[r²SCAN+rVV10] K6Sn3As5 [Pmmn]: mean Bader charge (K) = 0.76 e, mean Bader charge (Sn) = 0.44 e, mean Bader charge (As) = -1.17 e
[r²SCAN+rVV10] K2YNpTe4 [P2/m]: mean Bader charge (K) = 0.79 e, mean Bader charge (Y) = 1.89 e, mean Bader charge (Np) = 1.68 e, mean Bader charge (Te) = -1.29 e